chromium tungsten fluoride (Cr2WF8) [P-1], at 300 K; r²SCAN+U; third-order anharmonic force in classically sampled thermal configurations as a percent of the harmonic force 20; percentage share of four-phonon interactions in the scattering of heat-conducting phonons 16; coherence contribution to lattice thermal conductivity in percent 18
Li3BS3 (lithium orthothioborate) [Pnma], at 600 K; r²SCAN; third-order anharmonic force in classically sampled thermal configurations as a percent of the harmonic force 28; percentage share of four-phonon interactions in the scattering of heat-conducting phonons 22; coherence contribution to lattice thermal conductivity in percent 22
tin iridium selenide (SnIrSe) [P21/c], at 600 K; r²SCAN; third-order anharmonic force in classically sampled thermal configurations as a percent of the harmonic force 20; percentage share of four-phonon interactions in the scattering of heat-conducting phonons 4; coherence contribution to lattice thermal conductivity in percent 2
SnTeSe4 [P2/m], at 600 K; r²SCAN+rVV10; third-order anharmonic force in classically sampled thermal configurations as a percent of the harmonic force 25; percentage share of four-phonon interactions in the scattering of heat-conducting phonons 12; coherence contribution to lattice thermal conductivity in percent 11
lanthanum magnesium platinum oxide (La2MgPtO6) [R-3], at 300 K; r²SCAN; third-order anharmonic force in classically sampled thermal configurations as a percent of the harmonic force 15; percentage share of four-phonon interactions in the scattering of heat-conducting phonons 33; coherence contribution to lattice thermal conductivity in percent 25
calcium hafnium zirconium nitride (Ca3HfZr2N6) [C2/m], at 600 K; r²SCAN; third-order anharmonic force in classically sampled thermal configurations as a percent of the harmonic force 16; percentage share of four-phonon interactions in the scattering of heat-conducting phonons 14; coherence contribution to lattice thermal conductivity in percent 15
barium calcium selenide (BaCa4Se5) [C2/m], at 300 K; r²SCAN+rVV10; third-order anharmonic force in classically sampled thermal configurations as a percent of the harmonic force 18; percentage share of four-phonon interactions in the scattering of heat-conducting phonons 8; coherence contribution to lattice thermal conductivity in percent 4
BaSrSiO4 [P212121], at 300 K; r²SCAN; third-order anharmonic force in classically sampled thermal configurations as a percent of the harmonic force 15; percentage share of four-phonon interactions in the scattering of heat-conducting phonons 8; coherence contribution to lattice thermal conductivity in percent 20
yttrium magnesium chromium sulfide (YMg2Cr3S8) [R-3m], at 300 K; r²SCAN; third-order anharmonic force in classically sampled thermal configurations as a percent of the harmonic force 17; percentage share of four-phonon interactions in the scattering of heat-conducting phonons 6; coherence contribution to lattice thermal conductivity in percent 2
barium platinum titanium oxide (Ba6PtTi5O18) [P3m1], at 300 K; r²SCAN; third-order anharmonic force in classically sampled thermal configurations as a percent of the harmonic force 14; percentage share of four-phonon interactions in the scattering of heat-conducting phonons 16; coherence contribution to lattice thermal conductivity in percent 27
barium copper platinum oxide (Ba3CuPtO6) [C2/c], at 600 K; r²SCAN; third-order anharmonic force in classically sampled thermal configurations as a percent of the harmonic force 23; percentage share of four-phonon interactions in the scattering of heat-conducting phonons 7; coherence contribution to lattice thermal conductivity in percent 17
lanthanum cobalt indium sulfide (La3CoInS7) [P63], at 300 K; r²SCAN; third-order anharmonic force in classically sampled thermal configurations as a percent of the harmonic force 18; percentage share of four-phonon interactions in the scattering of heat-conducting phonons 8; coherence contribution to lattice thermal conductivity in percent 22
NiCoGeO4 [Imma], at 600 K; r²SCAN+U; third-order anharmonic force in classically sampled thermal configurations as a percent of the harmonic force 23; percentage share of four-phonon interactions in the scattering of heat-conducting phonons 8; coherence contribution to lattice thermal conductivity in percent 6
NaInO2 (sodium indate) [R-3m], at 300 K; r²SCAN; third-order anharmonic force in classically sampled thermal configurations as a percent of the harmonic force 20; percentage share of four-phonon interactions in the scattering of heat-conducting phonons 7; coherence contribution to lattice thermal conductivity in percent 2
dolomite-type MgSn(BO3)2, at 300 K; r²SCAN; third-order anharmonic force in classically sampled thermal configurations as a percent of the harmonic force 13; percentage share of four-phonon interactions in the scattering of heat-conducting phonons 3; coherence contribution to lattice thermal conductivity in percent 2
Al2Se3 (dialuminum triselenide) [Cc], at 300 K; r²SCAN; third-order anharmonic force in classically sampled thermal configurations as a percent of the harmonic force 17; percentage share of four-phonon interactions in the scattering of heat-conducting phonons 12; coherence contribution to lattice thermal conductivity in percent 2